When Ag3Au4In2 (space group C2/m) is calculated with r2SCAN meta-GGA, the formation energy is -0.13 eV per atom.

We ran PET-OMAD-S (machine-learned potential) on AgCu3Al2 (space group P3m1) and found that its formation energy is -0.04 eV per atom.